DFT-r2SCAN run on Sr2NiAuAs2 (space group No. 187) finished: elastic stiffness constant C11 = 142 GPa, elastic stiffness constant C12 = 68.4 GPa, elastic stiffness constant C13 = 31.9 GPa, elastic stiffness constant C33 = 90.5 GPa, elastic stiffness constant C44 = 30.7 GPa
DFT-r2SCAN run on Sc4PdCu2Ag (space group No. 166) finished: elastic stiffness constant C11 = 153 GPa, elastic stiffness constant C12 = 76.2 GPa, elastic stiffness constant C13 = 70.9 GPa, elastic stiffness constant C33 = 159 GPa, elastic stiffness constant C44 = 33.7 GPa, elastic stiffness constant C14 = -5.7 GPa
DFT-r2SCAN run on Ca5Ag2Ge (space group No. 140) finished: elastic stiffness constant C11 = 63.2 GPa, elastic stiffness constant C12 = 22.1 GPa, elastic stiffness constant C13 = 29.2 GPa, elastic stiffness constant C33 = 38.9 GPa, elastic stiffness constant C44 = 21.8 GPa, elastic stiffness constant C66 = 20.4 GPa
DFT-r2SCAN run on F-type samarium disilicate finished: elastic stiffness constant C24 = 0.4 GPa, elastic stiffness constant C25 = 1.4 GPa, elastic stiffness constant C26 = 10.6 GPa, elastic stiffness constant C34 = 2.7 GPa, elastic stiffness constant C35 = 34.2 GPa, elastic stiffness constant C36 = -1.1 GPa
DFT-r2SCAN run on terbium oxysulfide (Tb2O2S) (space group No. 164) finished: elastic stiffness constant C11 = 219 GPa, elastic stiffness constant C12 = 95.9 GPa, elastic stiffness constant C13 = 81.5 GPa, elastic stiffness constant C33 = 212 GPa, elastic stiffness constant C44 = 82.9 GPa, elastic stiffness constant C14 = 3.7 GPa
DFT-r2SCAN run on La5Au2Bi (space group No. 140) finished: elastic stiffness constant C11 = 68.8 GPa, elastic stiffness constant C12 = 37.9 GPa, elastic stiffness constant C13 = 43.5 GPa, elastic stiffness constant C33 = 59.6 GPa, elastic stiffness constant C44 = 21.8 GPa, elastic stiffness constant C66 = 17.2 GPa
DFT-r2SCAN run on Ba2PdSi3 (space group Fmmm) finished: elastic stiffness constant C44 = 28.1 GPa, elastic stiffness constant C55 = 41.6 GPa, elastic stiffness constant C66 = 27.0 GPa
DFT-r2SCAN run on Y3BiO7 (space group No. 2) finished: elastic stiffness constant C45 = 9.6 GPa, elastic stiffness constant C46 = 0.9 GPa, elastic stiffness constant C56 = 2.6 GPa
r2SCAN+rVV10 run on BaPTe3 (space group No. 14) finished: elastic stiffness constant C44 = 16.7 GPa, elastic stiffness constant C55 = 17.3 GPa, elastic stiffness constant C66 = 7.5 GPa, elastic stiffness constant C15 = -5.9 GPa, elastic stiffness constant C25 = 1.1 GPa, elastic stiffness constant C35 = 3.7 GPa
r2SCAN+rVV10 run on Ag2HgGeTe3Se (space group No. 8) finished: elastic stiffness constant C11 = 53.4 GPa, elastic stiffness constant C12 = 27.9 GPa, elastic stiffness constant C13 = 37.0 GPa, elastic stiffness constant C22 = 59.4 GPa, elastic stiffness constant C23 = 29.7 GPa, elastic stiffness constant C33 = 44.4 GPa
r2SCAN+rVV10 run on NaH2AsO4·H2O (space group No. 11) finished: elastic stiffness constant C11 = 39.2 GPa, elastic stiffness constant C12 = 25.5 GPa, elastic stiffness constant C13 = 28.3 GPa, elastic stiffness constant C22 = 79.1 GPa, elastic stiffness constant C23 = 26.8 GPa, elastic stiffness constant C33 = 78.7 GPa
DFT-r2SCAN run on phosphorus oxynitride (PON) (space group No. 1) finished: elastic stiffness constant C11 = 135 GPa, elastic stiffness constant C12 = 50.0 GPa, elastic stiffness constant C13 = -33.4 GPa, elastic stiffness constant C22 = 157 GPa, elastic stiffness constant C23 = 41.1 GPa, elastic stiffness constant C33 = 146 GPa
DFT-r2SCAN run on TiMo3As4 (space group No. 6) finished: elastic stiffness constant C46 = -1.3 GPa
DFT-r2SCAN run on ZrWMo (space group Imma) finished: elastic stiffness constant C44 = 84.3 GPa, elastic stiffness constant C55 = 82.9 GPa, elastic stiffness constant C66 = 66.5 GPa
DFT-r2SCAN run on MgZr4O9 (space group No. 12) finished: elastic stiffness constant C46 = -7.9 GPa
DFT-r2SCAN run on Mg2Pd4Ag3 (space group No. 12) finished: elastic stiffness constant C46 = -4.7 GPa